Calculated properties

[PET-OMat-S (machine-learned potential)] Sr2MnSnO6 (I4/m), on the lattice of Sr2TiSnO6: lowest optical phonon at the zone centre (negative if imaginary) = -59.28 cm⁻¹
[DFT-r2SCAN] BaCuGa6 (#123): volume = 19.7 Å³ per atom
[r²SCAN+U] Fe4Mg3O24V6 (#2): bulk over shear modulus = 2.10, longitudinal sound speed = 6.70 km/s, transverse sound speed = 3.61 km/s, mean sound speed = 4.03 km/s, Debye temperature = 518 K, minimum lattice thermal conductivity = 1.4 W/(m K)
[DFT-r2SCAN] a-B16Fe66Si18 (remark: a learned potential made the glass): density = 6.750 g/cm³, mean coordination = 11.955, mean bond length = 2.472 Å, formation energy = -0.068 eV/atom
[DFT-r2SCAN] Cd2GeK4Sn (#38): hole mass (along b) = 0.52 m_e, hole mass (along a) = 0.82 m_e, hole mass (along c) = 2.4 m_e
[r²SCAN+rVV10] SrB2Se6 (Cmc21): electron mass (along c) = 0.71 m_e, electron mass (along a) = 0.91 m_e, electron mass (along b) = 2.8 m_e
[DFT-r2SCAN] Co3PdPt12 (#123): electrons per atom (filled shells, Co 3d) = 7.5, band centre from the Fermi level (filled shells, Co 3d) = -2.78 eV, electrons per atom (filled shells, Pd 4d) = 9.2, band centre from the Fermi level (filled shells, Pd 4d) = -2.79 eV, electrons per atom (filled shells, Pt 5d) = 9.0, band centre from the Fermi level (filled shells, Pt 5d) = -3.54 eV
[r²SCAN+rVV10] Ag2MgGeTe4 (R-3m): formation energy = -0.23 eV per atom
[r²SCAN+rVV10] Fr6H5I (#12): mean Bader basin volume (Fr) = 48.0 Å³, mean Bader basin volume (H) = 21.8 Å³, mean Bader basin volume (I) = 58.6 Å³
[r²SCAN+rVV10] BN(0001) (P63/mmc)/ZnSe(110) (F-43m): work of separation = 0.242 J/m², shortest distance across = 3.41 Å, interface dipole = -0.173 eV
[r²SCAN + spin-orbit coupling] GeP2Se6 (#146), positive charge carriers (holes) (remark: The undoped crystal's own electrons and holes change the coefficient by 10 μV/K or more up to 10¹⁸ per cm³ at 600 K and up to 10²⁰ at 900 K, and the second set's often at heavier doping and lower temperature too. Those values, of which some even have their sign reversed, hang on the gap, and on giving electrons and holes the same relaxation time. r2SCAN usually makes a gap too narrow. HSE06 gives these bands a gap of 1.01 eV): highest power factor over relaxation time (300 K) = 25 ×10¹⁰ W/(m K² s), highest power factor over relaxation time (600 K) = 43 ×10¹⁰ W/(m K² s), highest power factor over relaxation time (900 K) = 49 ×10¹⁰ W/(m K² s)
[r²SCAN+rVV10] CsF(100) (Fm-3m)/RbH(100) (Fm-3m): work of separation = 0.403 J/m², shortest distance across = 2.87 Å, interface dipole = -0.805 eV
[r²SCAN+U+rVV10 shifted to the HSE06 gap] Br6In2V (#146): refractive index at long wavelengths = 1.99, electronic permittivity = 3.98, refractive index at 589 nm = 2.11, birefringence at long wavelengths = 0.038, birefringence at 589 nm = 0.016, onset of direct absorption at 1 per μm = 2.68 eV
[DFT-HSE06] ZnSiAs2(100) (I-42d) deposited on ZnSe(100) (F-43m), coincidence cell 2 (remark: not checked against measurements): valence offset (film less substrate) = 0.46 eV, conduction offset (film less substrate) = -0.19 eV
[DFT-r2SCAN] NiSn4 (#68): width of hyperbolic range = 0.00 eV, mean interband ε2 from 800 to 2500 nm = 63
[r²SCAN+rVV10] SbSe2Y4 (#63): elastic constant (C11) = 118 GPa, elastic constant (C12) = 58.6 GPa, elastic constant (C13) = 57.4 GPa, elastic constant (C22) = 99.9 GPa, elastic constant (C23) = 63.5 GPa, elastic constant (C33) = 102 GPa